[r²SCAN+rVV10 with HSE06 band edges] Cs2O2 (Immm), F on O's site, in the growth that favours it most (remark: further charges may be stable): formation energy at the VBM for charge state 0 = 1.13 eV, formation energy at the VBM for charge state -1 = 2.23 eV